BaIrRhO6 in P312, no. 149 / HISS+SOC / cell volume (Z = 1): 132.1 Å³
Hf2RuZn in P4/mmm, no. 123 / PET-OMat-S (machine-learned potential) / cell volume: 70.26 Å³ / number of atoms in the cell: 4 / volume per atom: 17.57 Å³
face-centered cubic lead / RPBE / cell volume (4 atoms): 133.4 Å³
C24H15F6O8BiS8 in P-1, no. 2 / rVV10 / cell volume (Z = 1): 704.8 Å³ / volume per atom: 11.37 Å³
MgCr5Te6Se2 in R3m, no. 160 / GGA-PBEsol / cell volume (hexagonal axes): 1032 Å³ / number of atoms in the cell: 42 / volume per atom: 24.56 Å³
LaYGa2O6 in R32, no. 155 / PET-OMat-S (machine-learned potential) / cell volume (hexagonal axes, Z = 3): 354.1 Å³
SnCSi2O8 in C2, no. 5 / GGA-PBE / cell volume: 306.0 Å³ / number of formula units Z: 2
Co8Pt3 in C2/m, no. 12 / r²SCAN / cell volume: 268.8 Å³ / number of atoms in the cell: 22